{"formula": "LuCuO₂", "sg": "P6₃/mmc, #194", "case": "-1% (101̄0) biaxial strain", "xc": "DFT (r2SCAN)", "lowest zone-center optical phonon frequency (negative if imaginary) [1/cm]": 24.70, "mean high-frequency relative permittivity": 4.830, "directionally averaged long-wavelength refractive index": 2.198}
{"formula": "Zr₃In", "sg": "Pmmm, #47", "xc": "WC", "lowest zone-center optical phonon frequency (negative if imaginary) [1/cm]": 109.9}